Calculated properties

r2SCAN+rVV10 run on lithium magnesium tin telluride Li₂MgSnTe₄ [Pc, #7] finished: theoretical minimum direct band gap = 1.68 eV
HSE06+D3 run on TlSbSe2 [P21/m] finished: theoretical minimum direct band gap = 1.12 eV, mass per unit volume = 7.61 g cm⁻³; vs expt.: TlSbSe2 (monoclinic, P21): band gap = 0.82 eV (single crystal)